According to r2SCAN+rVV10, HgIn4Te3 (I4/mcm) has a volume of the conventional unit cell (Z = 4) of 908.5 Å³.

At the r²SCAN level, Mg5CdO6 (P4/mmm) shows a volume of the conventional unit cell (12 atoms) of 121.5 Å³.

At the WC level, ZnGeO3 (Amm2) shows a volume of the conventional unit cell (Z = 2) of 144.1 Å³.

At the r²SCAN level, AgCuZnSnSe4 (I-4) shows a volume of the conventional unit cell of 394.6 Å³ and a number of formula units Z of 2.

According to LDA, CsTiO6Br (P312) has a volume of the conventional unit cell (Z = 1) of 142.9 Å³.

According to PET-MAD-S 1.6 (machine-learned potential), AlRh6Si4 (P-6m2) has a volume of the conventional unit cell of 152.2 Å³ and a number of formula units Z of 1.

At the SevenNet-l3i5 (machine-learned potential) level, InB4Sb5 (Cm) shows a volume of the conventional unit cell of 419.0 Å³ and a number of atoms in the cell of 20.

At the r²SCAN level, LaLu5ScAlO12 (Cm) shows a volume of the conventional unit cell (40 atoms) of 530.0 Å³.

According to revTPSS, K3Mo10O30 (C2/m) has a volume of the conventional unit cell of 1274 Å³ and a number of formula units Z of 2.

According to r²SCAN, Na2O2 (Pnma) has a volume of the conventional unit cell (Z = 4) of 194.7 Å³.

According to r2SCAN+rVV10, YCCl (C2/m) has a volume of the conventional unit cell of 236.2 Å³, a number of formula units Z of 4 and a volume per atom of 19.68 Å³.

At the PET-MAD-S 1.6 (machine-learned potential) level, TiSi3C4 (P3m1) shows a volume of the conventional unit cell of 88.03 Å³ and a number of atoms in the cell of 8.

At the HSE06 level, Rb2SeCl6 (Fm-3m) shows a volume of the conventional unit cell of 1062 Å³ and a number of atoms in the cell of 36.

At the r²SCAN level, CeNiGa2 (Cmmm) shows a volume of the conventional unit cell of 303.0 Å³ and a number of formula units Z of 4.

At the PBEsol level, Se (Pmma) shows a volume of the conventional unit cell of 87.30 Å³ and a number of atoms in the cell of 4.

At the r²SCAN level, Hf2Ti2CN3 (Pmmm) shows a volume of the conventional unit cell of 86.72 Å³, a number of atoms in the cell of 8 and a volume per atom of 10.84 Å³.